DFT results

| Compound | Space group | Theory | Result |
|---|---|---|---|
| tetragonal Ni3La4Ca2N6 | I4mm, tetragonal | r2SCAN | unit cell volume (30 atoms) 501.6 Å³ |
| rhombohedral AlMg | R-3m, rhombohedral | LDA | cell volume (hexagonal axes) 111.7 Å³; number of formula units Z 3 |
| tetragonal MoLuF6 | P4/m, tetragonal | r2SCAN | unit cell volume 144.2 Å³; number of formula units Z 1 |
| MgPbP2 | I-42d | B3LYP | unit-cell volume 437.2 Å³; number of atoms in the cell 16; volume per atom 27.32 Å³ |
| SrCaMgSe3 | C2/c | PBEsol+D3(BJ) | cell volume (24 atoms) 584.9 Å³ |
| cubic Ni4FeCuO8 | F-43m, cubic | PBE+U | unit cell volume (Z = 4) 576.8 Å³; volume per atom 10.30 Å³ |
| tetragonal MgKSb | P4/nmm, tetragonal | LDA | cell volume 179.3 Å³; number of atoms in the cell 6 |
| tetragonal Co14LaB2 | I4/mmm, tetragonal | r2SCAN | cell volume V 390.3 Å³; number of formula units Z 2 |
| Hf2SnB | R-3m | r2SCAN | cell volume V (hexagonal axes) 224.4 Å³; number of atoms in the cell 12 |
| hexagonal ZnPd3 | P-6m2, hexagonal | MACE-MPA-0 (machine-learned potential) | cell volume V 60.91 Å³; number of atoms in the cell 4 |
| CrSi | P213 | PBE | cell volume V (8 atoms) 97.05 Å³ |
| hexagonal Al3NiTa2 | P63/mmc, hexagonal | r2SCAN+rVV10 | volume of the unit cell 173.9 Å³; number of formula units Z 2 |
| monoclinic NiMo2TiSi4 | Pm, monoclinic | PBEsol | unit cell volume 108.0 Å³; number of formula units Z 1; volume per atom 13.50 Å³ |
| orthorhombic PbSr2Se3 | Immm, orthorhombic | r2SCAN+rVV10 | volume of the unit cell 359.9 Å³; number of atoms in the cell 12 |
| orthorhombic SnPbO3 | Cmcm, orthorhombic | PBEsol | cell volume V 279.5 Å³; number of formula units Z 4 |
| scheelite-type MoCaO4 | I41/a, tetragonal | HSE06 | unit cell volume 314.7 Å³; number of atoms in the cell 24 |
| trigonal Ga3PAsSb | P3m1, trigonal | MACE-MPA-0 (machine-learned potential) | unit cell volume (Z = 1) 148.0 Å³; volume per atom 24.67 Å³ |
| cubic Mg2C | Fm-3m, cubic | BLYP | unit cell volume 164.5 Å³; number of atoms in the cell 12 |
| Ti3Rh4Au | R-3m | r2SCAN | volume of the conventional unit cell (hexagonal axes) 356.4 Å³; number of atoms in the cell 24; volume per atom 14.85 Å³ |
| orthorhombic InZn2LaMg | F222, orthorhombic | PBEsol | unit cell volume 436.9 Å³; number of formula units Z 4 |
| NbPtNi2Si4 | Pm | PET-OMat-S (machine-learned potential) | unit cell volume (8 atoms) 115.2 Å³ |
| tetragonal Zr2CaBaO6 | P4/mmm, tetragonal | rigid-ion Morse (force field) | unit cell volume (10 atoms) 144.0 Å³ |
| orthorhombic BiCaBaSbO6 | P222, orthorhombic | r2SCAN | cell volume V 594.0 Å³; number of atoms in the cell 40 |
| orthorhombic AlLiF4 | Cccm, orthorhombic | r2SCAN+rVV10 | unit cell volume 282.0 Å³; number of atoms in the cell 24 |
| cubic SrBa3Po4 | Pm-3m, cubic | PBEsol | unit-cell volume (8 atoms) 344.0 Å³; volume per atom 43.01 Å³ |
| trigonal InSiTe3 | P-31m, trigonal | r2SCAN+D3(BJ) | volume of the conventional unit cell (10 atoms) 312.8 Å³ |
| orthorhombic AuBa2As | Amm2, orthorhombic | r2SCAN | unit cell volume 268.6 Å³; number of formula units Z 2 |
| cubic Pt | Fm-3m, cubic | LDA | cell volume 59.38 Å³; number of atoms in the cell 4; volume per atom 14.85 Å³ |
| monoclinic CsHS | P21/m, monoclinic | PBEsol | volume of the unit cell (Z = 2) 177.0 Å³ |
| orthorhombic Zn3MgSeTe3 | Pmm2, orthorhombic | r2SCAN | unit-cell volume 223.7 Å³; number of formula units Z 1; volume per atom 27.96 Å³ |
| tetragonal HfGeO4 | I-4m2, tetragonal | SevenNet-0 (machine-learned potential) | cell volume V (Z = 2) 151.9 Å³ |
| Mn4Fe4Co | I4/mmm | PBEsol | unit cell volume (18 atoms) 192.3 Å³ |